DFT results

SnClI (Pnma, orthorhombic) was studied in rVV10, where its frequency of the lowest Γ-point optical mode (negative values denote imaginary frequencies) equals 23.56 cm^-1.
Within HISS, a neutral Bi vacancy (next to 3 I, 2 S and 1 Te) in a sheet of Bi2STeI2 (36-atom cell) (remark: doubtful) is found to have an electron affinity (EA) of 5.04 eV.
WCr$_{2}$MnO$_{8}$ (Cmmm, orthorhombic) was studied in r²SCAN+U, where its average electron effective mass equals 1.50 mₑ.
the As$_{2}$S$_{3}$ bilayer (space group No. 2) was studied in r²SCAN+rVV10 (remark: this method failed a lab check: normal stiffness), where its perpendicular interlayer spring constant per unit area (k$_{⊥}$) equals 60.7 GPa/nm.
ReMo$_{3}$Sb$_{4}$O$_{4}$F$_{36}$ (P1, triclinic) was studied in HSE06, where its calculated smallest direct gap equals 2.56 eV.
CrLiNa$_{2}$F$_{6}$ (P2$_{1}$/c, monoclinic) was studied in r²SCAN+U, where its net magnetic moment μ equals 0.30 μB per atom.
amorphous SrO on 4H-SiC was studied in r²SCAN with hybrid band edges (remark: a learned potential made the glass; this method failed a lab check: barrier for electrons), where its conduction-edge offset (SrO relative to 4H-SiC) equals -0.871 eV.
Within r2SCAN, LaPt2Si2 (P4/nmm) is found to have an elongation ratio of the Wulff shape of 1.04, a flatness of the Wulff polyhedron of 1, a percentage area of the main crystallographic form in the equilibrium habit of 28 %, a Wulff-averaged surface energy of 1.30 J m-2, an E$_{f}$ of a 5 nm nanoparticle of -1.003 eV per atom and a sphericity of the Wulff shape of 0.96.
Within WC, TcCuF6 (R-3) is found to have a heat of formation of -1.89 eV per atom.
Hg$_{2}$MgSSe$_{2}$ (Cmc2$_{1}$, orthorhombic) was studied in HSE12s, where its calculated E$_{g}$^dir equals 1.387 eV and its hole eff. mass (directional harmonic avg.) equals 0.333 mₑ.
Cs₂ZnF₄ (I4/mmm) was studied in r2SCAN, where its heat of formation equals -2.84 eV per atom.
Within PBEsol+SOC, Pt$_{2}$PdMg$_{3}$Sc$_{3}$ (P-62m, hexagonal) is found to have an intraband plasma frequency Ω$_{p}$ of 2.8 eV, an rms electron speed at E$_{F}$ of 0.24 ×10⁶ m/s, a logarithmic average phonon frequency ω$_{log}$ of 7.8 meV, a coupling-weighted RMS phonon energy of 14 meV, an electron-phonon coupling constant λ times mean square phonon energy of 150 meV² and a λ-weighted median phonon energy of 9.4 meV.